First-principles data

Compound, Symmetry, Case, Method, Result
Cs2Tl3Pb, C2/c, -, DFT-r2SCAN, states at Fermi level with spin-orbit coupling 0.58 per eV per atom
Pd2TiTe6, C2/m, -, r2SCAN+rVV10, permittivity at 633 nm (ε1) 2.3; permittivity at 633 nm (ε2) 21
Ag2SiTe2Se, Cmc21, -, "full matrix elements in PBEsol, on HSE06's bands", hole mobility from full matrix elements 75 cm²/(V s)
CuZnSb, Cmcm, in the CuZnBi lattice, DFT-HSE06, density of states within about 0.2 eV of the Fermi level 0.265 states/eV per atom
CaPtIn2, Cmcm, -, DFT-r2SCAN, mean phonon frequency (Ca) 155 cm-1; mean phonon frequency (Pt) 91 cm-1; mean phonon frequency (In) 112 cm-1
Fe4PdPt5, P4/mmm, -, DFT-r2SCAN, resistivity times mean free path along worst axis 50.9 ×10⁻¹⁶ Ω m²
RhNiCuZn (110), F-43m, 8.2 Å thick, r2SCAN+rVV10, density of states within about 0.2 eV of the Fermi level 0.845 states/eV per atom; spin polarisation near the Fermi level -58.34 %; largest spin moment on one atom 0.720 μB
Cs3Au2, Pnma, -, DFT-r2SCAN, mean Bader basin volume (Cs) 45.3 Å³; mean Bader basin volume (Au) 53.4 Å³